With r2SCAN, we obtain for triclinic ordered Sr0.5Ca0.5Sb2 in P-1, #2 (-0.5% biaxial strain in the (001) plane) a lowest zone-center optical phonon frequency (negative if imaginary) of 45.33 cm-1. Calculations on rhombohedral In3Al5P6As2 in R3m, #160 with PET-MAD-S 1.6 (machine-learned potential) yield a lowest zone-center optical phonon frequency (negative if imaginary) of 31.59 cm-1, a mean phonon thermal conductivity κ_ph at a temperature of 300 K of 24.07 W/(m K), a κ_lat ⊥ c at 300 K of 30.77 W/(m K), a c-axis κ_lat at 300 K of 10.66 W/(m K) and a Tr(κ_L)/3 at 300 K with zero isotopic mass variance of 24.11 W/(m K). Calculations on Mo5RuRhAl in Pmm2 with PBEsol yield a lowest zone-center optical phonon frequency (negative if imaginary) of 128.0 cm-1, an EPC constant λ of 0.411 and an electron mean free path at 300 K of 5.420 nm. Calculations on rhombohedral Ga3Al2P2Sb3 in R3m, #160 (-0.5% biaxial strain in the (0001) plane) with r2SCAN yield a lowest zone-center optical phonon frequency (negative if imaginary) of 37.99 cm-1. With PBEsol, we obtain for LaZnSn2 in P4/nmm a lowest zone-center optical phonon frequency (negative if imaginary) of 57.28 cm-1. With PBEsol, we obtain for MnGaF6 in R-3 a lowest zone-center optical phonon frequency (negative if imaginary) of -160.9 cm-1. With HSE06, we obtain for hexagonal MgNb2B6 in P6/mmm, #191 a lowest zone-center optical phonon frequency (negative if imaginary) of 247.8 cm-1. With PBEsol, we obtain for monoclinic Hg2MgSTe2 in Cm, #8 a lowest zone-center optical phonon frequency (negative if imaginary) of 23.17 cm-1. With PBEsol, we obtain for tetragonal Nb2Ni4Al3Ge3 in I4/mmm, #139 (at 20 GPa) a lowest zone-center optical phonon frequency (negative if imaginary) of 113.7 cm-1. Calculations on cubic CrMn2Ni in Fm-3m, #225 with MACE-MPA-0 (machine-learned potential) yield a lowest zone-center optical phonon frequency (negative if imaginary) of 194.3 cm-1. With SevenNet-0 (machine-learned potential), we obtain for tetragonal Fe7Pt9 in I4/mmm, #139 (remark: not the ground state) a lowest zone-center optical phonon frequency (negative if imaginary) of 50.40 cm-1. Calculations on tetragonal TaPt in P4/mmm, #123 with SevenNet-l3i5 (machine-learned potential) yield a lowest zone-center optical phonon frequency (negative if imaginary) of 96.84 cm-1. Calculations on monoclinic Ag2LuGaSe2Te2 in C2, #5 with PET-MAD-S 1.6 (machine-learned potential) yield a lowest zone-center optical phonon frequency (negative if imaginary) of 21.01 cm-1. Calculations on TaZnNi in P63/mmc with HISS yield a lowest zone-center optical phonon frequency (negative if imaginary) of 89.39 cm-1. With r2SCAN, we obtain for Mg3STe2 in P-3m1 (+1% biaxial strain in the (10-10) plane) a lowest zone-center optical phonon frequency (negative if imaginary) of 63.06 cm-1. Calculations on orthorhombic PdPt5Ag2 in Immm, #71 (+0.8% uniaxial strain along [001]) with PET-OMat-S (machine-learned potential) yield a lowest zone-center optical phonon frequency (negative if imaginary) of 67.16 cm-1. Calculations on NbIrCu4 in F-43m with HISS yield a lowest zone-center optical phonon frequency (negative if imaginary) of 92.74 cm-1. With PBEsol, we obtain for Ag2GaAlO4 in P-3m1 a lowest zone-center optical phonon frequency (negative if imaginary) of 40.89 cm-1, a mean phonon thermal conductivity κ_ph at a temperature of 300 K of 27.11 W/(m K), a κ_lat ⊥ c at 300 K of 27.46 W/(m K), a c-axis κ_lat at 300 K of 26.40 W/(m K) and a Tr(κ_L)/3 at 300 K with zero isotopic mass variance of 27.51 W/(m K). Calculations on tetragonal NiAg8 in I4/mmm, #139 with r2SCAN yield a lowest zone-center optical phonon frequency (negative if imaginary) of 82.41 cm-1. Calculations on tetragonal NiZn2Si in I-4m2, #119 with PBEsol yield a lowest zone-center optical phonon frequency (negative if imaginary) of 130.8 cm-1. With MACE-MPA-0 (machine-learned potential), we obtain for trigonal In4N3P in P3m1, #156 a lowest zone-center optical phonon frequency (negative if imaginary) of 45.80 cm-1. Calculations on Mg3TaN3 in Cmcm (-1% biaxial strain in the (100) plane) with r2SCAN yield a lowest zone-center optical phonon frequency (negative if imaginary) of 32.16 cm-1. With PET-OMat-S (machine-learned potential), we obtain for trigonal NbSi5C6 in P3m1, #156 a lowest zone-center optical phonon frequency (negative if imaginary) of 84.23 cm-1. With PBEsol, we obtain for monoclinic CaPb2TeO6 in C2/m, #12 a lowest zone-center optical phonon frequency (negative if imaginary) of 24.40 cm-1, an average ε_∞ of 5.457 and a long-wavelength index of refraction (isotropic average) of 2.336.